Calculated properties

Task: estimate the r2SCAN+rVV10 result for Ba3As2O [Pbam, no. 55].
Answer: one-dimensional r.m.s. amplitude of vibration of barium atoms at 0 K 0.041 Å, one-dimensional r.m.s. amplitude of vibration of arsenic atoms at 0 K 0.048 Å and one-dimensional r.m.s. amplitude of vibration of oxygen atoms at 0 K 0.069 Å

Q: What does r2SCAN+rVV10 give for laurionite-type Ba(OH)I?
A: The one-dimensional r.m.s. amplitude of vibration of barium atoms at 0 K is 0.044 Å, the one-dimensional r.m.s. amplitude of vibration of oxygen atoms at 0 K is 0.070 Å, the one-dimensional r.m.s. amplitude of vibration of hydrogen atoms at 0 K is 0.166 Å and the one-dimensional r.m.s. amplitude of vibration of iodine atoms at 0 K is 0.048 Å.

Task: estimate the r2SCAN result for alpha-ZrF4.
Answer: one-dimensional r.m.s. amplitude of vibration of zirconium atoms at 0 K 0.032 Å and one-dimensional r.m.s. amplitude of vibration of fluorine atoms at 0 K 0.060 Å

Q: What does r2SCAN give for LiPF6 [R-3]?
A: The one-dimensional r.m.s. amplitude of vibration of lithium atoms at 0 K is 0.094 Å, the one-dimensional r.m.s. amplitude of vibration of phosphorus atoms at 0 K is 0.044 Å and the one-dimensional r.m.s. amplitude of vibration of fluorine atoms at 0 K is 0.064 Å.

Task: estimate the r2SCAN result for Pb2YSbO6 [C2/c, no. 15].
Answer: one-dimensional r.m.s. amplitude of vibration of lead atoms at 0 K 0.036 Å, one-dimensional r.m.s. amplitude of vibration of yttrium atoms at 0 K 0.035 Å, one-dimensional r.m.s. amplitude of vibration of antimony atoms at 0 K 0.029 Å and one-dimensional r.m.s. amplitude of vibration of oxygen atoms at 0 K 0.062 Å

Task: estimate the r2SCAN result for La3SiN4F [Pnma, no. 62].
Answer: one-dimensional r.m.s. amplitude of vibration of lanthanum atoms at 0 K 0.033 Å, one-dimensional r.m.s. amplitude of vibration of silicon atoms at 0 K 0.040 Å, one-dimensional r.m.s. amplitude of vibration of nitrogen atoms at 0 K 0.060 Å and one-dimensional r.m.s. amplitude of vibration of fluorine atoms at 0 K 0.069 Å

Q: What does r2SCAN give for Na3BiO3 [I-43m]?
A: The one-dimensional r.m.s. amplitude of vibration of sodium atoms at 0 K is 0.063 Å, the one-dimensional r.m.s. amplitude of vibration of bismuth atoms at 0 K is 0.033 Å and the one-dimensional r.m.s. amplitude of vibration of oxygen atoms at 0 K is 0.064 Å.

Q: What does r2SCAN+U give for BiCoTeO6 [P-31c, no. 163]?
A: The one-dimensional r.m.s. amplitude of vibration of bismuth atoms at 0 K is 0.031 Å, the one-dimensional r.m.s. amplitude of vibration of cobalt atoms at 0 K is 0.034 Å, the one-dimensional r.m.s. amplitude of vibration of tellurium atoms at 0 K is 0.028 Å and the one-dimensional r.m.s. amplitude of vibration of oxygen atoms at 0 K is 0.054 Å.

Q: What does r2SCAN give for K2Cu3P4O12F4 [P21/c]?
A: The one-dimensional r.m.s. amplitude of vibration of potassium atoms at 0 K is 0.064 Å, the one-dimensional r.m.s. amplitude of vibration of copper atoms at 0 K is 0.048 Å, the one-dimensional r.m.s. amplitude of vibration of phosphorus atoms at 0 K is 0.044 Å, the one-dimensional r.m.s. amplitude of vibration of oxygen atoms at 0 K is 0.063 Å and the one-dimensional r.m.s. amplitude of vibration of fluorine atoms at 0 K is 0.067 Å.

Task: estimate the r2SCAN result for Zr9V4S [Cmcm, no. 63].
Answer: one-dimensional r.m.s. amplitude of vibration of zirconium atoms at 0 K 0.041 Å, one-dimensional r.m.s. amplitude of vibration of vanadium atoms at 0 K 0.047 Å and one-dimensional r.m.s. amplitude of vibration of sulfur atoms at 0 K 0.050 Å

Task: estimate the r2SCAN+rVV10 result for rock-salt CaTe [Fm-3m].
Answer: one-dimensional r.m.s. amplitude of vibration of calcium atoms at 0 K 0.055 Å and one-dimensional r.m.s. amplitude of vibration of tellurium atoms at 0 K 0.040 Å

Q: What does r2SCAN give for D019 Mn3Ga [P63/mmc]?
A: The one-dimensional r.m.s. amplitude of vibration of manganese atoms at 0 K is 0.045 Å and the one-dimensional r.m.s. amplitude of vibration of gallium atoms at 0 K is 0.042 Å.